Simulation summary

Sc2Os3Co2B4 (Pbam) | DFT-PBE | unit cell volume: 242.9 Å³ | number of atoms in the cell: 22 | volume per atom: 11.04 Å³
SnCoLa<sub>3</sub> (Pm-3m, No. 221) | mBEEF | unit cell volume (5 atoms): 144.2 Å³
ZnRb<sub>2</sub>Te<sub>2</sub> (Ibam, No. 72) | DFT-r2SCAN | unit cell volume (20 atoms): 782.0 Å³
Ca2MgVO4 (Cmmm) | PET-OMat-S (machine-learned potential) (remark: not the ground state) | unit cell volume: 196.4 Å³ | number of atoms in the cell: 16 | volume per atom: 12.27 Å³
AgKTe (Pnma, No. 62) | r²SCAN+rVV10 | unit cell volume (Z = 4): 340.3 Å³
beta-iron selenide (P4/nmm, No. 129) | r²SCAN+rVV10 | unit cell volume: 84.00 Å³ | number of atoms in the cell: 4
2H-zinc sulfide | PET-MAD-S 1.6 (machine-learned potential) | unit cell volume (4 atoms): 78.45 Å³ | volume per atom: 19.61 Å³
Zr3Zn11 (Immm) | DFT-r2SCAN | unit cell volume (28 atoms): 442.1 Å³